r2SCAN+rVV10 gives CaRhBi<sub>3</sub> in Amm2 a Ca 3d partial density of states at the Fermi level per eV per Ca atom of 0.26, a Rh 4d partial density of states at the Fermi level per eV per Rh atom of 0.55, a Bi 6s partial density of states at the Fermi level per eV per Bi atom of 0.032 and a Bi 6p partial density of states at the Fermi level per eV per Bi atom of 0.48. r²SCAN predicts that LiSr<sub>2</sub>PtN<sub>2</sub> in Pmmm has a closest Pt–N contact distance of 1.90 Å, a closest Li–N contact distance of 2.01 Å and a closest Sr–N contact distance of 2.61 Å. r2SCAN+SOC gives Ti3Si3Mo2Ru4 in I4/mmm a formation energy from the elements of -0.68 eV atom⁻¹. r²SCAN gives DyNiGe in Pnma a formation energy from the elements of -0.85 eV atom⁻¹. CAM-B3LYP gives CuNb<sub>13</sub>O<sub>33</sub> in C2/m (biaxially strained by +1.5% in the (100) plane) (remark: doubtful: the k-mesh, or the interpolation on it, may be too coarse) a computed band gap of 5.96 eV. r2SCAN+rVV10 predicts that glassy Ta<sub>20.1</sub>Hf<sub>9.9</sub>O<sub>70</sub> (remark: a learned potential made the glass) has a κ<sub>min</sub> (Cahill-Pohl, 300 K) of 0.77 W m⁻¹ K⁻¹, a high-temperature amorphous limit of thermal conductivity (Cahill–Pohl) of 0.83 W m⁻¹ K⁻¹, a longitudinal acoustic velocity of 4.06 km/s and a transverse sound velocity v<sub>t</sub> of 2.22 km/s. rSCAN gives ZrSi3Ge4 in R3m (remark: doubtful: it includes the strain energy of another functional's geometry) a formation energy from the elements of 0.13 eV atom⁻¹. r2SCAN+rVV10 predicts that Sr<sub>3</sub>TaAs<sub>4</sub> in Pnma has a total DOS at the Fermi energy calculated with SOC of 0.10 per eV per atom. optB86b-vdW gives YIn3AlN5 in R3m a mean atomic volume of 15.2 Å³ per atom. r2SCAN+U predicts that Co<sub>3</sub>O<sub>3</sub>(PO<sub>4</sub>) in R3m has a shear modulus μ of 53.4 GPa, a Young's modulus of elasticity of 144 GPa, a Poisson's ratio of 0.35, a calculated density of 4.34 g/cc, an incompressibility K of 154 GPa and an elastic anisotropy (universal index) of 0.85. r²SCAN predicts that the (11-20) surface of Zr2Ni3CuGa2 in P3m1 (10.2 Å film) has a N(E) within ~0.2 eV of E<sub>F</sub> of 0.685 states/eV per atom. r2SCAN+rVV10 predicts that glassy La<sub>36.2</sub>Hf<sub>3.1</sub>O<sub>60.6</sub> (remark: a learned potential made the glass; this method failed its lab check; its conductivities tend to be low) has a thermal conductivity at 300 K from Allen-Feldman theory of 0.737 W m⁻¹ K⁻¹ and a D<sub>th</sub> at 300 K of 0.349 mm²/s. r²SCAN gives Mg2(PO4)(OH) in Pnma (at 300 K) a 90% quantile of the κ<sub>L</sub>-weighted phonon frequency distribution for a 100 nm grain size of 282 cm^-1. r2SCAN+rVV10 predicts that TlBiSe<sub>2</sub> in P6<sub>3</sub>/mmc has a mean atomic volume of 29.5 Å³ per atom. HSE06 gives LiGaCl3 in Pnma an optical dielectric constant of 3.07, an optical refractive index of 1.75, a birefringence δ of 0.007, a below-gap reflectance of 0.075 and an electronic polarizability of 11.0 Å³ per formula unit. Boltzmann equation in r2SCAN gives Cs<sub>2</sub>MgSnTe<sub>4</sub> in I-42m a relative coherence contribution to the lattice thermal conductivity at 300 K (BTE, r2SCAN) of 7.40 %, a max-to-min anisotropy ratio of the phonon thermal conductivity at 300 K from r²SCAN BTE calculations of 2.59, a minimum principal component of κ<sub>ph</sub>(300 K) from the BTE at the r²SCAN level of 0.56 W m⁻¹ K⁻¹, a mean relative phonon linewidth at 300 K (BTE, r2SCAN) of 2.52 % and a r2SCAN BTE lattice thermal conductivity at 300 K, averaged over x, y and z of 0.86 W m⁻¹ K⁻¹. r2SCAN+U gives In<sub>2</sub>AlVO<sub>6</sub> in R3 (calculated at 300 K) a median mean free path of heat-carrying phonons of 60 nm, a median group speed of heat-conducting phonon modes of 3.4 km/s and a median phonon lifetime (heat-carrying modes) of 15 ps. r²SCAN gives MoNiIrSi2 in P-1 a total magnetic moment per atom of 0.00 Bohr magnetons per atom. r²SCAN gives Ti<sub>3</sub>NiIr<sub>2</sub>GaAl<sub>2</sub> in Amm2 (remark: metallic, and in good metals electrons carry most of the heat) a Pugh's ductility index (B/G) of 1.94, a P-wave velocity V<sub>P</sub> of 5.91 km/s, a sound velocity v<sub>T</sub> (shear mode) of 3.27 km/s, a Debye-averaged speed of sound of 3.64 km/s, a T<sub>Debye</sub> of 443 K and a minimum lattice thermal conductivity of 1.2 W m⁻¹ K⁻¹. r²SCAN predicts that Ba6Ir5O16 in Cmce has a computed E<sub>g</sub> (with SOC) of 0.00 eV. optPBE-vdW predicts that Nb<sub>2</sub>Mo<sub>5</sub> in R-3m has a mean atomic volume of 16.5 Å³ per atom. r²SCAN gives O in an interstitial site at the interface between PtSi(110) and the Si<sub>0.5</sub>Ge<sub>0.5</sub>(111) substrate (0.63×10¹⁴ cm⁻²) (remark: another sort of site lies lower; the Fermi level reaches a band edge; an idealized interface; this method failed its lab check) a ΔΦ<sub>Bn</sub> (doped − undoped) of 0.00 eV. MS1 gives Nb<sub>2</sub>Pd<sub>2</sub>SiGe in Pmn2<sub>1</sub> a N(E) within ~0.4 eV of E<sub>F</sub> of 0.548 states/eV per atom. r2SCAN+rVV10 gives Fm-3m PtSn2(111) on Fm-3m Rh(111) a W<sub>sep</sub> of 2.81 J m⁻², a minimum interfacial distance of 2.63 Å and a ΔΦ (film relative to the substrate) of -0.92 eV. PET-OMat-S+D3(BJ) (machine-learned potential) gives Na4Ag2BrCl5 in Cmmm a mean atomic volume of 22.0 Å³ per atom. GGA-PBEsol gives the (11-20) facet of PtAg<sub>2</sub>Cu<sub>3</sub> in R3m (8.1 Å slab) a N(E) within ~0.2 eV of E<sub>F</sub> of 0.442 states/eV per atom. r²SCAN predicts that Ag<sub>2</sub>AuGa in P4/mmm has an Ag 4d partial density of states at the Fermi level per eV per Ag atom of 0.058, an Au 5d partial density of states at the Fermi level per eV per Au atom of 0.094, a Ga 4s partial density of states at the Fermi level per eV per Ga atom of 0.13 and a Ga 4p partial density of states at the Fermi level per eV per Ga atom of 0.53. r2SCAN+rVV10 gives C15H21BrO in P21 an absolute value of eQV_zz/h at the bromine nucleus of 494 MHz and a highest nuclear quadrupole resonance frequency of bromine of 247 MHz. revPBE predicts that AuGa<sub>2</sub> in Fm-3m has an orientation-averaged shear modulus G of 16.8 GPa, a tensile modulus (isotropic) of 46.1 GPa, an effective isotropic Poisson ratio of 0.376, an elastic stiffness coefficient c<sub>11</sub> of 76.5 GPa, an elastic stiffness coefficient c<sub>12</sub> of 54.8 GPa and an elastic stiffness coefficient c<sub>13</sub> of 54.8 GPa. r2SCAN+rVV10 gives CsSmMgTe3 in Cmcm (remark: 4f levels left out) an E_above_hull of 0.0 meV/atom, a calculated density of 5.04 g/cc and an energy of formation including the spin-orbit interaction of -1.461 eV atom⁻¹. r2SCAN+rVV10 gives RuBr<sub>2</sub>F<sub>6</sub> in P-1 a computed smallest direct band-gap energy E<sub>g</sub>,dir of 0.61 eV. GGA-PBEsol gives ErNiO<sub>2</sub> in R-3m (remark: not the ground state) a calculated density of 7.351 g/cc, an average nearest-neighbor distance ⟨d<sub>NN</sub>⟩ of 1.893 Å, a cell length a of 3.475 Å, a unit-cell edge length c of 16.72 Å and an average Er-site bond length (6 nearest neighbors) of 2.246 Å.